{"formula": "calcium titanate-type Al₂MgO₄", "case": "Tm incorporated on the Mg sublattice", "xc": "r2SCAN with HSE06 band edges", "remark": "further charges may be stable", "non-4f unpaired-electron count for net charge +1": 0.00, "non-4f unpaired-electron count for net charge 0": 1}